Simulation summary

With r2SCAN, we obtain for BaB2C16 (No. 12) a cell volume (Z = 2) of 511.5 Å³.